DFT results

formula  symmetry  theory  result
Fe₂BaS₃  Cmcm  SevenNet-l3i5 (machine-learned potential)  volume of the unit cell (Z = 4) 486.0 Å³; volume per atom 20.25 Å³
CaBeF4  Cmcm  DFT-r2SCAN  volume of the conventional unit cell 285.8 Å³; number of atoms in the cell 24
Zr3NbO8  Pmmm  SevenNet-l3i5 (machine-learned potential)  volume of the unit cell 134.9 Å³; number of formula units Z 1; volume per atom 11.25 Å³
Ti₂LiAs₃  P4̄m2  DFT-PBEsol  unit cell volume (6 atoms) 95.01 Å³